Simulation summary

Formula; Symmetry; Theory; Result
NdNiSn; Pnma, orthorhombic; r2SCAN meta-GGA; "unit-cell volume (Z = 4) 260.4 Å³; volume per atom 21.70 Å³"
NaV₂O₄; C2/c, monoclinic; revPBE+D3; "unit-cell volume 316.1 Å³; number of formula units Z 4"
LiMnF₄; P2₁/c, monoclinic; r2SCAN+rVV10; "unit-cell volume (Z = 2) 128.0 Å³; volume per atom 10.67 Å³"
PtNi₇; P6̄m2, hexagonal; r2SCAN meta-GGA; "unit-cell volume (8 atoms) 90.20 Å³; volume per atom 11.27 Å³"
ZnAs₂Te; R3m, rhombohedral; HSE06+D3(BJ); unit-cell volume (hexagonal axes, Z = 3) 284.5 Å³
disodium oxide; P3̄m1, trigonal; r2SCAN+rVV10; unit-cell volume (3 atoms) 51.36 Å³
La3BiO4Se3; Amm2; r2SCAN meta-GGA; "unit-cell volume (Z = 2) 458.5 Å³; volume per atom 20.84 Å³"
VRh₂Pt; P4/mmm, tetragonal; r2SCAN meta-GGA; "unit-cell volume 55.40 Å³; number of formula units Z 1"
LiCaCl₃; Cmc2₁, orthorhombic; r2SCAN+D3(BJ); "unit-cell volume 438.5 Å³; number of formula units Z 4; volume per atom 21.93 Å³"
PbTiO3; P4mm; DFT (PBEsol); "unit-cell volume (5 atoms) 62.64 Å³; volume per atom 12.53 Å³"
V2ZnSn2; C2/m; r2SCAN meta-GGA; "unit-cell volume 615.9 Å³; number of atoms in the cell 30"
Ta₂Ti₂CN; P3̄m1, trigonal; PET-MAD-S 1.6 (machine-learned potential); "unit-cell volume 78.79 Å³; number of atoms in the cell 6"
Ca2NF; Fd-3m; PET-MAD-S 1.6 (machine-learned potential); unit-cell volume (64 atoms) 985.4 Å³
Cs₄PtCrSe₄; Pmmn, orthorhombic; DFT (PBE); "unit-cell volume (20 atoms) 678.0 Å³; volume per atom 33.90 Å³"
Ni₄CuAl₅; P4/mmm, tetragonal; r2SCAN meta-GGA; "unit-cell volume (Z = 1) 119.4 Å³; volume per atom 11.94 Å³"
Nb₄AlC₃; P6₃/mmc, hexagonal; B3LYP; unit-cell volume (Z = 2) 210.4 Å³